Computed values

Crystal  Symmetry  Method  Result
monoclinic InGa₃P₃Sb  Pm  PBE0  unit cell volume 189.4 Å³; number of formula units Z 1; volume per atom 23.68 Å³
CdZnS2  R3m  r2SCAN+SOC  unit cell volume (hexagonal axes, 24 atoms) 536.8 Å³; volume per atom 22.36 Å³
cubic Eu₁₂Pd₆Ge  Im3̄  PBE+U  unit cell volume (Z = 2) 1210 Å³; volume per atom 31.84 Å³
Si3Sn  P-4m2  PBE  unit cell volume 95.57 Å³; number of atoms in the cell 4
Cs2PuO2Cl4  C2/m  r2SCAN+rVV10  unit cell volume (18 atoms) 508.1 Å³
orthorhombic Pt₃Ir₂Al  Cmmm  r²SCAN  unit cell volume (24 atoms) 350.9 Å³
orthorhombic BaCaCdPAs  Cmc2₁  r²SCAN  unit cell volume 554.1 Å³; number of formula units Z 4; volume per atom 27.71 Å³
orthorhombic Li₃Sc₃Ag₃Al₂Ga  Imm2  PBEsol  unit cell volume 392.3 Å³; number of atoms in the cell 24
tetragonal SrMg₃₀NiO₃₂  P4/mmm  r2SCAN+U  unit cell volume (64 atoms) 612.5 Å³
tetragonal Ru₃AlSb₄  P4̄n2  r2SCAN+rVV10  unit cell volume (32 atoms) 604.2 Å³; volume per atom 18.88 Å³
monoclinic TiIrSn  C2/m  r²SCAN  unit cell volume (12 atoms) 230.3 Å³
triclinic Sr₂MgZn₂Sn₂(PO₄)₄  P1  r²SCAN  unit cell volume (27 atoms) 391.5 Å³
tetragonal IrOF₄  I4/m  r2SCAN+rVV10  unit cell volume 148.0 Å³; number of formula units Z 2
rhombohedral tantalum disulfide  R3̄m  LDA  unit cell volume (hexagonal axes, Z = 3) 166.5 Å³
tetragonal Y₃Au₂Ge  P4/mmm  PET-MAD-S 1.6 (machine-learned potential)  unit cell volume 138.7 Å³; number of atoms in the cell 6
orthorhombic HfCuAl  Amm2  r²SCAN  unit cell volume 379.9 Å³; number of formula units Z 8
CdHg4SSeTe3  Cm  Stillinger-Weber (force field)  unit cell volume 612.5 Å³; number of atoms in the cell 20
rhombohedral NaCrSe₂  R3̄m  r²SCAN  unit cell volume (hexagonal axes) 248.6 Å³; number of atoms in the cell 12; volume per atom 20.72 Å³
beta-platinum(II) iodide  -  r2SCAN+rVV10  unit cell volume 388.3 Å³; number of formula units Z 4
hexagonal Ti₆CSb₂  P6̄2m  r2SCAN+SOC  unit cell volume (Z = 1) 145.3 Å³
monoclinic Ta₃Pd₃Te₁₄  P2₁/m  r2SCAN+rVV10  unit cell volume (Z = 2) 1094 Å³
MgSnN2  P3m1  WC  unit cell volume 57.81 Å³; number of formula units Z 1
monoclinic Hf₂Ta₃Sb₄  Cm  PBEsol  unit cell volume 387.3 Å³; number of formula units Z 2
Ag3CuCl8  R-3m  N12  unit cell volume (hexagonal axes, 36 atoms) 759.9 Å³
orthorhombic Sr₂Zn₄AlGaGe₂  Amm2  HSE06  unit cell volume 412.6 Å³; number of formula units Z 2
Hf4NbC5  I4/mmm  PBEsol  unit cell volume (20 atoms) 238.8 Å³; volume per atom 11.94 Å³
trigonal VCrMo₄N₆  P3m1  PET-OMat-S (machine-learned potential)  unit cell volume (Z = 1) 114.9 Å³
monoclinic W₃MoSe₅STe₂  Pm  PET-OMat-S+D3(BJ) (machine-learned potential)  unit cell volume 250.7 Å³; number of formula units Z 1; volume per atom 20.89 Å³
triclinic Mg₂Al₃GaS₄Se₄  P1  PBEsol  unit cell volume 327.5 Å³; number of formula units Z 1
tetragonal BaIr₂BAs  I4mm  r²SCAN  unit cell volume 194.1 Å³; number of formula units Z 2
orthorhombic MgZn₅GeO₈  Immm  r²SCAN  unit cell volume (Z = 2) 304.7 Å³
tetragonal BaCu₅ZnP₂  P4/mmm  r²SCAN  unit cell volume (9 atoms) 145.6 Å³